Calculated properties

HSEsol run on hexagonal CsLuSe2 in P6_3/mmc, #194 finished: cell volume (Z = 2) = 241.9 Å³
r²SCAN+rVV10 run on orthorhombic ordered Hf0.5Zr1.5N in Amm2, #38 finished: cell volume = 190.0 Å³, number of atoms in the cell = 12, volume per atom = 15.84 Å³
r2SCAN meta-GGA run on orthorhombic YRuGe2 in Immm, #71 finished: cell volume = 605.1 Å³, number of atoms in the cell = 32
mBEEF run on monoclinic Mg2Hf2GeO8 in C2, #5 finished: cell volume (26 atoms) = 305.9 Å³
GAM run on monoclinic Pb3S2Se in C2/c, #15 finished: cell volume (Z = 4) = 719.2 Å³
MACE-MPA-0 (machine-learned potential) run on tetragonal CuMnVF6 in P4_2nm, #102 finished: cell volume = 238.8 Å³, number of formula units Z = 2
r2SCAN meta-GGA run on tetragonal Cu4TiS4 in I-42m, #121 finished: cell volume (Z = 2) = 309.2 Å³
r2SCAN meta-GGA run on orthorhombic ordered Rb0.5Li0.5Br in Immm, #71 finished: cell volume (16 atoms) = 504.6 Å³
MACE-MPA-0 (machine-learned potential) run on hexagonal close-packed La finished: cell volume = 74.76 Å³, number of atoms in the cell = 2
MACE-MPA-0 (machine-learned potential) run on Cu2CrSiSe4 in Fmm2 finished: cell volume = 708.6 Å³, number of atoms in the cell = 32
DFT (PBE) run on CdSnO3 in Pnma finished: cell volume = 253.6 Å³, number of formula units Z = 4
r²SCAN+U run on BaCo2V2O8 in R-3 finished: cell volume (hexagonal axes) = 501.9 Å³, number of atoms in the cell = 39
rVV10 run on δ-Sb2Te finished: cell volume (Z = 3) = 303.0 Å³, volume per atom = 33.67 Å³
rVV10 run on GeCl2 in Pnma (remark: doubtful: it relaxed to a cell whose proportions differ from the given one's by over 8%) finished: cell volume = 351.1 Å³, number of atoms in the cell = 12
HSE06 hybrid DFT run on monoclinic Ca2AlSn3Ge4 in Cm, #8 finished: cell volume (Z = 2) = 504.9 Å³
DFT (PBE) run on rhombohedral Sc3YBN5 in R3m, #160 finished: cell volume (hexagonal axes, 30 atoms) = 327.4 Å³, volume per atom = 10.91 Å³